Simulation summary

Task: estimate the r²SCAN result for Zr₂Ir₂BiSb [Pm].
Answer: number of 4d electrons per zirconium atom in filled states 3.0, band center ε_4d − E_VBM of occupied Zr states -2.14 eV, number of 5d electrons per iridium atom in filled states 8.1, band center ε_5d − E_VBM of occupied Ir states -2.70 eV, number of 6s electrons per bismuth atom in filled states 1.6 and band center ε_6s − E_VBM of occupied Bi states -11.53 eV

Q: What does PBEsol give for the (11-20) surface of MgNi4P2 [R-3m] (5.6 Å film)?
A: The work function Φ is 4.67 eV.

Q: What does rVV10 give for C₆ClI₂N₃O₆ [C2] (remark: doubtful)?
A: The directional harmonic mean hole mass ⟨1/m_h*⟩⁻¹ is 2.463 m₀.

Task: estimate the r²SCAN result for Ti₃P(100) surface [P4₂/n] (terminated by Ti over P and Ti).
Answer: Ti magnetic moment (topmost sites, within atomic spheres) 0.95 Bohr magnetons

Task: estimate the r2SCAN+rVV10 shifted to the HSE06 gap result for Cs₂Li₂CeS₄ [C2/m].
Answer: static refractive index n(0) 2.16, ε_∞ 4.67, refractive index at 589 nm 2.33, birefringence in the long-wavelength limit 0.138, Δn at 589 nm 0.219 and lowest photon energy with direct absorption coefficient α_dir ≥ 1 μm⁻¹ 2.50 eV

Q: What does r2SCAN+rVV10 shifted to the HSE06 gap give for CsCuPS4 [I4/mcm]?
A: The computed E_onset − E_g is 0.04 eV, the lowest photon energy with direct absorption coefficient α_dir ≥ 10 μm⁻¹ is 2.03 eV, the direct absorption coefficient at 589 nm is 65 per μm and the photovoltaic efficiency limit of a 0.5 μm film from direct optical transitions is 10.1 %.

Q: What does r2SCAN+rVV10 with HSE06 band edges give for the Cu₂O(110) [Pn3̄m]/SnS(100) [Pnma] heterointerface?
A: The CBO (Cu₂O relative to SnS) is 0.65 eV.

Q: What does SCAN give for WMn₂Ge [P4/mmm]?
A: The cell volume per atom is 12.3 A^3/atom.

Q: What does r²SCAN give for SrAg3 [P63/mmc]?
A: The cell volume per atom is 24.5 A^3/atom.

Q: What does r2SCAN with HSE06 band edges give for a Mn substitutional on Pb (Mn_Pb) in sodium orthoplumbate [P1̄] (remark: further charges may be stable)?
A: The full width at half maximum of the emission band at 300 K for electron capture at charge +2 is 0.66 eV.

Task: estimate the r2SCAN with HSE06 band edges result for a B-site vacancy (V_B) in Sr₃B₆O₁₁F₂ [P2₁] (Wyck. 2a, frac. coords. 0.1 0.86 0.94).
Answer: unpaired electron count at charge +2 1, unpaired electron count at charge +1 0.00, unpaired electron count at charge 0 1, unpaired electron count at charge -2 1 and unpaired electron count at charge -3 0.00

Task: estimate the r²SCAN result for TaFe₉Al₂ [P4/mmm].
Answer: σ_abs/V for a small spherical nanoparticle in water at λ = 400–700 nm 13 μm²/μm³ and σ_abs/V for a small spherical nanoparticle in water at λ = 700–1350 nm 3.4 μm²/μm³